Calculated properties

| Crystal | Theory | Result |
|---|---|---|
| NiSb(0001) (P6_3/mmc)/Cu(111) (Fm-3m) stack, coincidence cell 2 | r²SCAN+rVV10 | shortest distance across the interface 2.29 Å |
| R-3m Y2C(0001) on P63mc InN(0001)A | r²SCAN+rVV10 | shortest distance across the interface 2.16 Å; interface dipole -1.08 eV |
| ThP(100) (Fm-3m)/Ge(100) (Fd-3m) stack, coincidence cell 4 | r²SCAN+rVV10 | shortest distance across the interface 2.87 Å; interface dipole -1.73 eV |
| SrSn2As2(0001) (R-3m)/Ba4Ta2O9(0001) (P6_3/m) stack | r²SCAN+rVV10 | shortest distance across the interface 3.50 Å; interface dipole 0.51 eV |
| Pm-3m ZrRu(110) on R-3m CuRhO2(10-14) | r²SCAN+rVV10 | shortest distance across the interface 1.93 Å |
| Au(100) (Fm-3m)/LaSF(001) (P4/nmm) stack, coincidence cell 2 | r²SCAN+rVV10 | shortest distance across the interface 2.43 Å; interface dipole 0.465 eV |
| TaSi2(10-11) (P6_422)/Ca2Si(001) (Pnma) stack | r²SCAN+rVV10 | shortest distance across the interface 2.33 Å; interface dipole 2.25 eV |
| Cu3TaS4(100) (P-43m)/Cs2PbCl6(100) (Fm-3m) stack | r²SCAN+rVV10 | shortest distance across the interface 2.17 Å |
| CrB(010) (Cmcm)/AlInAs2(001) (P-4m2) [zincblende (100)] stack | r²SCAN+rVV10 | shortest distance across the interface 2.43 Å; interface dipole -0.02 eV |
| MoSi2(001) (I4/mmm)/HfO2(10-1) (P2_1/c) stack | r²SCAN+rVV10 | shortest distance across the interface 1.65 Å; interface dipole 0.98 eV |
| TaRu(101) (P4/mmm)/SrS2(001) (I4/mcm) stack | r²SCAN+rVV10 | shortest distance across the interface 2.36 Å; interface dipole -0.472 eV |
| CuAu3(111) (Pm-3m)/BiGaO3(010) (Pcca) stack | r²SCAN+rVV10 | shortest distance across the interface 3.21 Å; interface dipole 1.10 eV |
| Hf(0001) (P6_3/mmc)/BiInO3(100) (Pna2_1) stack | r²SCAN+rVV10 | shortest distance across the interface 1.97 Å; interface dipole -0.360 eV |
| Ag(111) (Fm-3m)/ZnS(111)A (F-43m) stack | r²SCAN+rVV10 | shortest distance across the interface 2.45 Å; interface dipole -0.485 eV |
| Fm-3m Cu(111) on Fm-3m Tl2PtCl6(111) | r²SCAN+rVV10 | shortest distance across the interface 2.31 Å; interface dipole -0.794 eV |
| C(111) (Fd-3m)/FeGa3(111) (P4_2/mnm) stack, coincidence cell 2 | r²SCAN+rVV10 | shortest distance across the interface 1.94 Å |
| YSi2(10-11) (P6/mmm)/GeAsSe(001) (Pnna) stack | r²SCAN+rVV10 | shortest distance across the interface 2.88 Å; interface dipole -0.161 eV |
| Co2Al9(101) (P2_1/c)/Bi2Se3(0001) (R-3m) stack | r²SCAN+rVV10 | shortest distance across the interface 2.34 Å |
| AlB2(10-12) (P6/mmm)/Sr3As4(010) (Fdd2) stack | r²SCAN+rVV10 | shortest distance across the interface 2.06 Å; interface dipole 1.56 eV |
| Re(0001) (P6_3/mmc)/CuGaS2(103) (I-42d) stack | r²SCAN+rVV10 | shortest distance across the interface 2.38 Å; interface dipole -0.112 eV |
| ZrC(100) (Fm-3m)/Cu2WS4(001) (I-42m) stack | r²SCAN+rVV10 | shortest distance across the interface 2.96 Å; interface dipole -0.398 eV |
| Ti2O3(0001) (R-3c)/KNdTe2(10-14) (R-3m) stack | r²SCAN+rVV10 | shortest distance across the interface 2.39 Å; interface dipole 0.09 eV |
| NiSi2(110) (Fm-3m)/Bi2OS2(001) (P4/nmm) stack | r²SCAN+rVV10 | shortest distance across the interface 2.18 Å |
| Pd3Sn(110) (Pm-3m)/Ca3SiO(100) (Pnma) stack | r²SCAN+rVV10 | shortest distance across the interface 2.36 Å; interface dipole 2.48 eV |